LaMgAu4In2 (#166) / r²SCAN / energy above hull 23 meV/atom / cohesive energy 3.63 eV/atom / states at Fermi level 0.36 per eV per atom / unenhanced Sommerfeld coefficient 6.72 mJ/(mol K²) / density 11.42 g/cm³ / formation energy with spin-orbit coupling -0.616 eV/atom
Zr4CON2 (#10) / r²SCAN / energy above hull 48 meV/atom / cohesive energy 7.28 eV/atom / states at Fermi level 0.28 per eV per atom / unenhanced Sommerfeld coefficient 5.20 mJ/(mol K²) / density 7.08 g/cm³
LaPt2Ge2 (P4/nmm) / r²SCAN / energy above hull 12 meV/atom / cohesive energy 5.64 eV/atom / states at Fermi level 0.53 per eV per atom / unenhanced Sommerfeld coefficient 6.25 mJ/(mol K²) / density 11.5 g/cm³ / formation energy with spin-orbit coupling -1.016 eV/atom
Sc3Ag2Zn (P-3m1) / r²SCAN / energy above hull 7 meV/atom / cohesive energy 3.52 eV/atom / states at Fermi level 0.66 per eV per atom / unenhanced Sommerfeld coefficient 9.30 mJ/(mol K²) / density 5.91 g/cm³
Mg14NiCu (#38) / r²SCAN / energy above hull 76 meV/atom / cohesive energy 2.00 eV/atom / states at Fermi level 0.33 per eV per atom / unenhanced Sommerfeld coefficient 12.3 mJ/(mol K²) / density 2.34 g/cm³
Ni5SnSe2 (I4/mmm) / r²SCAN+rVV10 / energy above hull 0.0 meV/atom / cohesive energy 4.46 eV/atom / states at Fermi level 0.41 per eV per atom / unenhanced Sommerfeld coefficient 7.76 mJ/(mol K²) / density 7.78 g/cm³ / formation energy with spin-orbit coupling -0.282 eV/atom
BaRuZn2In (P4/mmm) / r²SCAN / energy above hull 88 meV/atom / cohesive energy 2.98 eV/atom / states at Fermi level 0.37 per eV per atom / unenhanced Sommerfeld coefficient 4.35 mJ/(mol K²) / density 6.47 g/cm³
Zr3Se (#86) / r²SCAN / energy above hull 5 meV/atom / cohesive energy 5.69 eV/atom / states at Fermi level 0.66 per eV per atom / unenhanced Sommerfeld coefficient 6.24 mJ/(mol K²) / density 7.10 g/cm³